First-principles data

optB86b-vdW run on Ti2O2NI (P21/m) finished: net magnetic moment μ = 0.0 μ_B/atom
PW91 run on ScInN2 (R-3m) finished: hole eff. mass (directional harmonic avg.) = 0.414 m_e